| Crystal | Symmetry | Method | Remark | E_f [eV atom⁻¹] |
|---|---|---|---|---|
| WSi2O6 | C2/c | r2SCAN+U | - | -2.7 |
| IrRh₃Co₄Al₈ | P4/mmm | DFT-r2SCAN | doubtful | -0.8 |